Computed values

Cs2SiTe3 (C2/m) by PBE => conventional cell volume (Z = 4) 1206 Å³
C6H10N2S2 (C2/c) by r2SCAN+rVV10 => conventional cell volume 771.2 Å³, number of atoms in the cell 80